Computed values

With GFN1-xTB (tight binding), we obtain for Ga2Al2P3As (space group P3m1) an atomic volume of 22.0 Å³/atom.
Calculations on La5Ru3Al2 (space group I2_13) with a learned potential, at 300 K with vibrations, on a structure that the potential relaxed and DFT didn't yield a volume at 300 K from a machine-learned potential including vibrational effects of 24.60 Å³/atom.
With r²SCAN+rVV10, we obtain for Sr2SbI (space group P63/mmc) a crystal density of 4.44 g/cm^3, an energy above the lowest-energy combination of other phases of 21 meV per atom and a cohesion energy of 3.60 eV/atom.
Calculations on Li4IBr3 (space group Pm-3m) with PET-OMAD-S (machine-learned potential) yield a bulk elastic modulus of 28 GPa.